DFT results

CaV3O8 (space group C2/m), (101) surface, ending in O over O and 2 O | r2SCAN+U | tensile surface stress averaged over directions: 1.9 N/m
LaIr$_{2}$GaSi(112) surface (space group P4/nmm, No. 129), top layer Si, then Ir | r²SCAN | tensile surface stress averaged over directions: 1.7 N/m
YSbF$_{8}$(100) surface (space group P2$_{1}$/m, No. 11), top layer F, then a half-occupied layer of F and Sb | r²SCAN | tensile surface stress averaged over directions: 0.4 N/m
La6Sn2Si (space group Amm2), (010) surface, ending in La over Sn | r²SCAN | tensile surface stress averaged over directions: 0.5 N/m
AgTaS$_{3}$(021) surface (space group Cmcm, No. 63), top layer a half-occupied layer of Ag, then S | r²SCAN | tensile surface stress averaged over directions: 0.9 N/m
Cu2ZnGeTeS3 (space group Cm), (010) surface, ending in S over Cu | r²SCAN | tensile surface stress averaged over directions: 0.1 N/m
LiBa2ReN4 (space group P21/m), (10-1) surface, ending in Ba over Li | r²SCAN | tensile surface stress averaged over directions: 0.8 N/m
TiGeSi(001) surface (space group C2/c, No. 15), top layer TiGeSi, then TiGeSi | r²SCAN | tensile surface stress averaged over directions: 2.0 N/m
GeS(103) surface (space group Pmma, No. 51), top layer S, then Ge | r2SCAN+rVV10 | tensile surface stress averaged over directions: 0.0 N/m
CaY2Cu3 (space group P4/mmm), (001) surface, ending in half a plane of Ca over Cu | r²SCAN | tensile surface stress averaged over directions: 0.3 N/m
KCeSiS$_{4}$(001) surface (space group P2$_{1}$/m, No. 11), top layer K, then S | r2SCAN+rVV10 | tensile surface stress averaged over directions: 0.1 N/m
V4Al23 (space group P63/mmc), (10-10) surface, ending in V over 4 Al and 2 Al | r²SCAN | tensile surface stress averaged over directions: 2.0 N/m
ferroelectric Sn$_{2}$P$_{2}$S$_{6}$(010) surface, top layer a half-occupied layer of S, then a half-occupied layer of S and SnP | r²SCAN | tensile surface stress averaged over directions: -0.1 N/m